Measurements on I4 Zr1 (phase not stated) find a density of 4.85 g/cm³ (cubic). r2SCAN+rVV10 predicts that I4 Zr1 (C2/c, No. 15) has a shear modulus μ of 7.1 GPa, a Young's modulus E of 17.8 GPa, a Poisson's ratio (μ) of 0.25, a density ρ of 4.88 g cm⁻³, a B of 11.9 GPa and an A$_U$ of 0.96.
a dielectric-dependent hybrid with spin–orbit coupling predicts that a Ba$_{0.5}$Pb$_{0.5}$SnO$_3$/BaHf$_{0.25}$Sn$_{0.75}$O$_3$ heterostructure, coherently strained to (001)-oriented PbSnO$_3$ has a valence band lineup (first layer measured from the second layer) of 0.488 eV, a theoretical E$_g$(first layer) of 3.056 eV and a theoretical E$_g$(second layer) of 4.805 eV.
r2SCAN meta-GGA gives Ca2 Cu1 Rh2 (Immm, No. 71) a Ca 3d PDOS at E$_F$ (states/eV/Ca atom) of 0.22, a Rh 4d PDOS at E$_F$ (states/eV/Rh atom) of 0.61 and a Cu 3d PDOS at E$_F$ (states/eV/Cu atom) of 0.19.
r2SCAN meta-GGA predicts that Rh7Sb (Fm-3m) has a D(E$_F$) of 1.03 per eV per atom.
r2SCAN+rVV10 predicts that Cu2 Mg2 Sb4 Sr3 (P$\bar{3}$m1, No. 164) has a Pugh's ratio B/G of 1.42, a speed of sound (longitudinal) of 4.33 km s⁻¹, a shear wave velocity of 2.61 km s⁻¹, an average speed of sound of 2.89 km s⁻¹, a Θ$_D$ of 285 K and a κ$_L$,min of 0.58 W/m-K.
r2SCAN+U predicts that Al3 Cr1 O6 (Pc, No. 7) has an elastic constant C$_{46}$ of -2.2 GPa.
r2SCAN meta-GGA gives Ni1 P1 Y1 (P$\bar{6}$m2, No. 187) an unscreened free-electron (Drude) plasma energy of 3.43 eV, a lowest bare plasma energy over all polarisations of 1.66 eV, a lowest bulk plasmon energy of 16.99 eV, a localised surface plasmon Q factor (−ε$_1$/ε$_2$) for 633 nm light of 0.11, a total solar absorptance of an opaque surface of 53 % and a daylight transmission at 10 nm thickness of 45 %.
r2SCAN with HSE06 band edges predicts that an Al-on-Li antisite ($\mathrm{Al_{Li}}$) in Al1 K2 Li1 P2 (Ibam, No. 72) (at the defect's most favorable μ limit) has a defect formation enthalpy with the Fermi energy at midgap of 0.88 eV.